With r2SCAN, we obtain for Ti2GeO2 in Cmcm, No. 63 a unit cell volume (20 atoms) of 257.4 Å³ and a volume per atom of 12.87 Å³.
With RPBE, we obtain for ordered Sc0.5Al0.5N in P4/mmm, No. 123 a unit cell volume (4 atoms) of 41.62 Å³.
With HSE06, we obtain for BiSnCaBa in Pmmm, No. 47 a unit cell volume (Z = 1) of 135.3 Å³.
With LDA, we obtain for In3BiSe6 in Pm, No. 6 a unit cell volume of 248.6 Å³ and a number of formula units Z of 1.